Q: What does r²SCAN give for Zn3Ti4Sc2N3 (C2/c, monoclinic)?
A: The 3d-projected electron count per Sc site in the occupied bands is 1.8, the centre of gravity of the occupied Sc 3d states with respect to the Fermi energy is -2.21 eV, the 3d-projected electron count per Ti site in the occupied bands is 2.8, the centre of gravity of the occupied Ti 3d states with respect to the Fermi energy is -2.26 eV, the 3d-projected electron count per Zn site in the occupied bands is 9.9 and the centre of gravity of the occupied Zn 3d states with respect to the Fermi energy is -7.04 eV.

Q: What does GGA-PBEsol give for AgLiCs2BrCl3 (Pmm2, orthorhombic)?
A: The Hill shear modulus is 6.18 GPa, the Hill-averaged Young's modulus is 16.80 GPa, the maximum phonon frequency at Γ (simulation cell) is 384.7 cm⁻¹, the median energy of optical excitations is 8.710 eV, the ν_VRH is 0.358 and the polycrystalline P-wave velocity is 2.680 km s⁻¹.

Q: What does r²SCAN give for AgScSrTe3 (Cmcm, orthorhombic)?
A: The effective mass of electrons is 0.68 m0.

Q: What does r²SCAN give for Mn3Hf3Ge2Si (P-62m, hexagonal)?
A: The D(EF) is 0.36 per eV per atom.